{"compound": "Sr4Te3O", "space_group": "Pm-3m", "method": "rSCAN", "remark": "doubtful: it includes the strain energy of another functional's geometry", "ΔH_mix relative to SrO (Fm-3m) and SrTe (Fm-3m) [meV atom⁻¹]": 382.8}